DFT results

1. K15Gd2Bi3 (P-3m1): DFT (r2SCAN) crystallographic density D_x 1.96 g/cm3, formation energy with respect to competing phases 99 meV atom⁻¹, atomisation energy per atom 1.61 eV atom⁻¹, N(E_F) 0.64 per eV per atom
2. AgCrO2 (silver chromite) (C2/m): DFT-PBEsol crystallographic density D_x 6.92 g/cm3; vs observed: AgCrO2 (R-3m): density = 6850 kg/m³
3. HfNb3GaC3 (P3m1): DFT-PBEsol crystallographic density D_x 9.08 g/cm3, N(E_F) 0.08 per eV per atom
4. NaUN2 (R-3m): DFT (r2SCAN) crystallographic density D_x 7.95 g/cm3, formation energy with respect to competing phases -105 meV atom⁻¹, atomisation energy per atom 5.30 eV atom⁻¹